First-principles data

L21 ScPd₂Al was studied in Meep, on r2SCAN, where its wire-grid extinction ratio at 365 nm equals 20.8 dB and its wire-grid transmittance at 365 nm equals 68 %.
Within Meep, on r2SCAN+rVV10, monoclinic Pd₂GaTe (P2₁/c) is found to have a wire-grid extinction ratio at 365 nm of 26.2 dB and a wire-grid transmittance at 365 nm of 65 %.
Cu2CdGeTe2Se2 (C2) was studied in Meep, on r2SCAN+rVV10 with the gap of HSE06, where its wire-grid extinction ratio at 365 nm equals 17.6 dB and its wire-grid transmittance at 365 nm equals 72 %.
Within Meep, on r2SCAN, cubic Tc₂MnSi (Fm3̄m) is found to have a wire-grid extinction ratio at 365 nm of 38.2 dB and a wire-grid transmittance at 365 nm of 67 %.